Simulation summary

We ran r2SCAN+rVV10 on CaAl2Sb2 (R-3m) and found that its magnetic moment per atom is 0.00 μ_B/atom.

We ran GGA-PBE on FeNi4Al3 (#229) and found that its magnetic moment per atom is 0.00 μ_B/atom.

When sodium tetraiodoindate (#14) is calculated with r2SCAN+rVV10, the mass per unit volume is 4.36 g/cm3, the decomposition energy (negative if stable) is 0 meV per atom and the cohesive energy (E_coh) is 2.50 eV per atom.

We ran r2SCAN+rVV10 on LiRuWO6 (Pbcn) and found that its largest atom-resolved magnetic moment is 1.32 μ_B, its saturation magnetic polarisation Js is 0.00 T and its energy by which FM order is favored over the best competing order is -153 meV per magnetic atom.

When ScGaN2 (#166) (ε_biax = +1% in the (0001) plane) is calculated with GGA-PBEsol, the a is 3.136 Å, the unit-cell edge length c is 14.68 Å, the mass per unit volume is 5.684 g/cm3, the avg. NN distance rNN is 2.174 Å, the shortest Sc–neighbor distance in the first coordination shell is 2.209 Å and the longest Sc bond length in the first coordination shell is 2.209 Å.

We ran DD-r2SCANH with spin-orbit coupling on TlLaCd3Se5 (#156) and found that its minimum direct energy gap less the fundamental gap with the dielectric-dependent hybrid DD-r²SCANH is 0.06 eV.

We ran PBE+D3(BJ) on Na2HgO2 (I4/mmm) (remark: doubtful) and found that its directionally averaged hole effective mass (harmonic mean) is 1.869 m0.

When SrCdPb (#12) is calculated with r²SCAN, the mass per unit volume is 7.30 g/cm3, the decomposition energy (negative if stable) is 51 meV per atom, the cohesive energy (E_coh) is 2.41 eV per atom and the total density of states (TDOS) at EF is 0.30 per eV per atom.